DFT results

- MnCo4S8 (C2/m): Boltzmann equation in r2SCAN (remark: without scattering by electrons or spins; metallic, and in good metals electrons carry most of the heat; the lattice part leaves out scattering by electrons, so may be too high) ratio of the best direction's lattice thermal conductivity to the worst's at 300 K by the Boltzmann equation in r2SCAN 6.00, lattice thermal conductivity in its worst direction at 300 K by the Boltzmann equation in r2SCAN 2.56 W/(m K), mean lattice thermal conductivity in r2SCAN at 300 K 10.51 W/(m K)
- NiMg3O4 (Pm-3m): Boltzmann equation in r2SCAN (remark: without scattering by spins) ratio of the best direction's lattice thermal conductivity to the worst's at 300 K by the Boltzmann equation in r2SCAN 1.00, lattice thermal conductivity in its worst direction at 300 K by the Boltzmann equation in r2SCAN 39.43 W/(m K), mean lattice thermal conductivity in r2SCAN at 300 K 39.43 W/(m K)